DFT results

Formula  Symmetry  Functional  Result
MnAl₂Po₄  I4̄2m  r2SCAN+rVV10  VB1–VB2 splitting in the spin channel of the VBM 0.00 eV
Mn2Au4Ni3  C2/m  DFT-r2SCAN  heat of formation -0.1 eV atom⁻¹